TiCsF₄ (P4/nmm, No. 129) by DFT (r2SCAN) → magnetic moment per formula unit 0.00 μB
ReCr₅Si₂ (P4̄m2, No. 115) by DFT (r2SCAN) → total spin moment 0.00 μB/formula unit
SnAuU (P6₃/mmc, No. 194) by DFT (r2SCAN) (remark: other calculations of this phase find no net moment) → net moment 3.10 μB/formula unit
Al₂Os₃Th (P6/mmm, No. 191) by DFT (r2SCAN) (remark: the magnetic order is undecided) → net moment per formula unit 0.00 μB
BaGd2NiO5 (Immm) by DFT (r2SCAN) (remark: other calculations of this phase find no net moment) → net moment per formula unit 16.00 μB
cubic perovskite UKO₃ by DFT (r2SCAN) → magnetic moment per formula unit 0.00 μB
Sc₂MnN₃ (C2/m, No. 12) by DFT (r2SCAN) → total magnetic moment per formula unit 0.00 μB
Pd4Ni (Fmmm) by optB86b-vdW+SOC (remark: another spin order may be lower) → net moment per formula unit 1.89 μB
MoCr₃Na₃O₈ (C2/m, No. 12) by r²SCAN+U → total spin moment 0.00 μB per formula unit
L12 Pt₃Lu (Pm3̄m, No. 221) by HSE06+D3 → net magnetic moment 0.29 μB/formula unit
ScCoPt2 (P4/mmm) by HISS (remark: other calculations of this phase find no net moment) → magnetic moment per formula unit 2.12 μB
MgAuF5 (C2/c) by DFT (r2SCAN) → net magnetic moment 0.00 μB per formula unit
Fe2PdPt3Ni2 (Cmmm) by DFT (PBEsol) (remark: another spin order may be lower) → magnetic moment 9.20 μB per formula unit
SiO2 (I4/mcm) by DFT (r2SCAN) → total spin moment 0.00 μB/formula unit
Ce3MgAlS7 (P63) by DFT (r2SCAN) → net magnetic moment 3.0 μB per formula unit
FeLuF₆ (Fm3̄m, No. 225) by r²SCAN+U (remark: the magnetic order is undecided) → magnetic moment per formula unit 0.00 μB
RhFe₅ (C2/m, No. 12) by mBEEF → net magnetic moment 14.74 μB/formula unit
Sn₄Ru₂Sc₆La₂Sr₂N (P4/mmm, No. 123) by DFT (r2SCAN) (remark: the magnetic order is undecided) → total spin moment per formula unit 0.40 μB
SnZn₃Cu₂Pd₂ (R3̄m, No. 166) by r²SCAN+rVV10 → magnetic moment 0.00 μB per formula unit
FeCaLiN₂ (C2/m, No. 12) by DFT (r2SCAN) → net moment 0.00 μB/formula unit
Ba2Si2Te (I-42d) by DFT (r2SCAN) → total spin moment per formula unit 0.00 μB
Pd₂CsP₂ (I4/mmm, No. 139) by DFT (PBE) → total magnetic moment 0.00 μB/formula unit
B2 NiMn by DFT (r2SCAN) → total spin moment per formula unit 4.75 μB
HfSe2 (Fd-3m) by DFT (r2SCAN) → total spin moment 0.00 μB per formula unit